Calculations on GdFeO3 (Pnma) with r2SCAN+U yield an electrons per atom (filled shells, Gd 5d) of 1.2, a band centre from the valence band top (filled shells, Gd 5d) of -3.05 eV, an electrons per atom (filled shells, Gd 4f) of 7.1, a band centre from the valence band top (filled shells, Gd 4f) of -2.77 eV, an electrons per atom (filled shells, Fe 3d) of 5.7 and a band centre from the valence band top (filled shells, Fe 3d) of -5.45 eV.

Calculations on TiV3Co8 (P-4m2) with PBEsol+DMFT yield a largest lasting moment of a d shell in the paramagnet of 0.728 μB, a largest instantaneous moment of a d shell of 2.077 μB and a mass enhancement of the quasiparticles of 1.616.

Calculations on NbFeNi2 (No. 139) with DFT-r2SCAN yield a plasma frequency of 4.50 eV, a rms Fermi velocity of 3.96 ×10⁵ m/s, a resistivity times mean free path of 10.7 ×10⁻¹⁶ Ω m², a lowest plasma frequency of 3.91 eV, a highest plasma frequency of 4.78 eV and a resistivity times mean free path along best axis of 9.68 ×10⁻¹⁶ Ω m².

Calculations on LaIr7 (Fm-3m) with DFT-r2SCAN yield a theoretical band gap of 0.00 eV.

With DFT-r2SCAN, we obtain for LiCeCuP2 (No. 156) a quadrupole coupling size (Cu) of 0.402 MHz and a highest NQR line (Cu) of 0.201 MHz.

Calculations on C7H2F5NO (No. 14) with r2SCAN+rVV10 yield a theoretical least direct gap of 3.94 eV.

With r2SCAN+rVV10 shifted to the HSE06 gap, we obtain for C5H5O2N3 (P21/m) a refractive index at long wavelengths of 1.71, an electronic permittivity of 2.92, a refractive index at 589 nm of 1.74, a birefringence at long wavelengths of 0.343, a birefringence at 589 nm of 0.371 and a Abbe number of 39.

With DFT-r2SCAN, we obtain for PdSnAs (No. 14) a resistivity times mean free path along worst axis of 61.7 ×10⁻¹⁶ Ω m².

With DFT-r2SCAN, we obtain for Y3AgAl3Ge2 (P-62m) a bulk modulus of 87 GPa.

With DFT-HSE06, we obtain for SrReN3 (No. 15) a theoretical band gap of 3.01 eV.

With r2SCAN with spin–orbit coupling, we obtain for electrons in the conduction band of AlSbO4 (No. 65) a Seebeck coefficient at 900 K (doping 1e+18 per cm³) of -492 μV/K, a Seebeck coefficient at 900 K (doping 1e+19 per cm³) of -297 μV/K and a Seebeck coefficient at 900 K (doping 1e+20 per cm³) of -125 μV/K.

With r2SCAN+rVV10, we obtain for CsTbSiS4 (No. 19) an elastic constant (C44) of 12.0 GPa, an elastic constant (C55) of 7.2 GPa and an elastic constant (C66) of 16.9 GPa.

Calculations on AgBi5Nb4O18 (No. 8) with DFT-r2SCAN yield an elastic constant (C11) of 171 GPa, an elastic constant (C12) of 48.5 GPa, an elastic constant (C13) of 22.1 GPa, an elastic constant (C22) of 113 GPa, an elastic constant (C23) of 30.0 GPa and an elastic constant (C33) of 135 GPa.

Calculations on CaLa6In5 (Immm) with DFT-r2SCAN yield a shear modulus of 13.3 GPa, a Young's modulus of 36.4 GPa, a Poisson ratio of 0.36, a density of 6.27 g/cm³, a hydrostatic bulk modulus of 44.4 GPa and a universal anisotropy index of 11.

Calculations on Sr3AlSb3 (No. 62) with r2SCAN+rVV10 yield an electron density of states mass of 0.65 m_e, an effective density of conduction states at 300 K of 1.3e+19 per cm³, a distance to the next conduction band of 0.00 eV, a hole mass of 0.40 m_e, a hole density of states mass of 0.51 m_e and an effective density of valence states at 300 K of 9.1e+18 per cm³.

Calculations on C8H6N2S3 (No. 14) with r2SCAN+rVV10 yield an energy above hull of 181 meV/atom, a cohesive energy of 4.97 eV/atom and a density of 1.70 g/cm³.